DFT results

We ran r2SCAN meta-GGA on Na5PuO5 (C2/m) and found that its formation enthalpy is -2.15 eV per atom.

When Dy₂ZrS₅ (Pnma) is calculated with HSE06 hybrid DFT, the formation enthalpy is -2.11 eV per atom.